ZrFe4P2 (P42/mnm) was studied in PBE, where its cell volume (Z = 2) equals 171.4 Å³.

Zn4Ga2N (I41/amd, #141) was studied in r²SCAN, where its cell volume (28 atoms) equals 407.6 Å³.